DFT results

r2SCAN+rVV10 gives C₁₉H₁₃Cl₂NO₂S [P1̄] a nitrogen 2p occupation number per atom of 2.9, an occupied N 2p band center relative to the valence band maximum of -5.77 eV, a sulfur 3p occupation number per atom of 3.9, an occupied S 3p band center relative to the valence band maximum of -2.98 eV, a chlorine 3p occupation number per atom of 5.0 and an occupied Cl 3p band center relative to the valence band maximum of -3.44 eV. r2SCAN predicts that Ag₆Au₂Al [C2/m] has a silver 4d occupation number per atom of 9.9, a barycentre of the filled part of the Ag 4d band referenced to the Fermi energy of -4.81 eV, a gold 5d occupation number per atom of 9.7, a barycentre of the filled part of the Au 5d band referenced to the Fermi energy of -4.96 eV, an aluminum 3p occupation number per atom of 2.6 and a barycentre of the filled part of the Al 3p band referenced to the Fermi energy of -4.19 eV. r2SCAN+rVV10 gives Ba₂Pd₂Bi₃ [Cmcm] a bismuth 6p occupation number per atom of 3.8 and a barycentre of the filled part of the Bi 6p band referenced to the Fermi energy of -2.43 eV. r2SCAN predicts that Ba₂Pt₆GeAs [R3̄m] has a barium 5p occupation number per atom of 6.0, a barycentre of the filled part of the Ba 5p band referenced to the Fermi energy of -13.58 eV, a platinum 5d occupation number per atom of 9.1, a barycentre of the filled part of the Pt 5d band referenced to the Fermi energy of -3.22 eV, a germanium 4s occupation number per atom of 1.4 and a barycentre of the filled part of the Ge 4s band referenced to the Fermi energy of -10.06 eV. r2SCAN predicts that ordered NiRhGe₀.₅Si₀.₅ [P4mm] has a germanium 4p occupation number per atom of 2.9, a barycentre of the filled part of the Ge 4p band referenced to the Fermi energy of -4.33 eV, a silicon 3p occupation number per atom of 2.8 and a barycentre of the filled part of the Si 3p band referenced to the Fermi energy of -4.49 eV. r2SCAN+U gives BiNiRhO₆ [P4₂nm] a rhodium 4d occupation number per atom of 6.7, an occupied Rh 4d band center relative to the valence band maximum of -3.87 eV, an oxygen 2p occupation number per atom of 4.9 and an occupied O 2p band center relative to the valence band maximum of -2.99 eV. r2SCAN+rVV10 predicts that Cs₂AgRuCl₆ [Fm3̄m] has a cesium 5p occupation number per atom of 6.0, an occupied Cs 5p band center relative to the valence band maximum of -7.37 eV, a silver 4d occupation number per atom of 9.8, an occupied Ag 4d band center relative to the valence band maximum of -3.03 eV, a ruthenium 4d occupation number per atom of 6.6 and an occupied Ru 4d band center relative to the valence band maximum of -2.21 eV. r2SCAN gives Sc3RuPt2Ge3 [Amm2] a germanium 4s occupation number per atom of 1.4, a barycentre of the filled part of the Ge 4s band referenced to the Fermi energy of -9.50 eV, a germanium 4p occupation number per atom of 3.1 and a barycentre of the filled part of the Ge 4p band referenced to the Fermi energy of -3.52 eV. r2SCAN predicts that K₂BiUO₆ [P4/m] has a uranium 6d occupation number per atom of 1.7, an occupied U 6d band center relative to the valence band maximum of -3.64 eV, a uranium 5f occupation number per atom of 2.5, an occupied U 5f band center relative to the valence band maximum of -2.55 eV, an oxygen 2p occupation number per atom of 4.8 and an occupied O 2p band center relative to the valence band maximum of -2.59 eV. r2SCAN gives Ti₂RhGe₂ [P4/mbm] a titanium 3d occupation number per atom of 2.9, a barycentre of the filled part of the Ti 3d band referenced to the Fermi energy of -1.96 eV, a rhodium 4d occupation number per atom of 8.3, a barycentre of the filled part of the Rh 4d band referenced to the Fermi energy of -3.09 eV, a germanium 4s occupation number per atom of 1.3 and a barycentre of the filled part of the Ge 4s band referenced to the Fermi energy of -9.77 eV. r2SCAN gives V₂CrIr₂CuAl₂ [P4̄m2] a vanadium 3d occupation number per atom of 3.8, a barycentre of the filled part of the V 3d band referenced to the Fermi energy of -2.53 eV, a chromium 3d occupation number per atom of 5.2, a barycentre of the filled part of the Cr 3d band referenced to the Fermi energy of -2.09 eV, an iridium 5d occupation number per atom of 8.0 and a barycentre of the filled part of the Ir 5d band referenced to the Fermi energy of -3.98 eV. r2SCAN+rVV10 predicts that C13H8Cl2O [C2/c] has a carbon 2p occupation number per atom of 2.8, an occupied C 2p band center relative to the valence band maximum of -4.49 eV, a hydrogen 1s occupation number per atom of 0.7, an occupied H 1s band center relative to the valence band maximum of -5.50 eV, an oxygen 2p occupation number per atom of 4.6 and an occupied O 2p band center relative to the valence band maximum of -2.84 eV.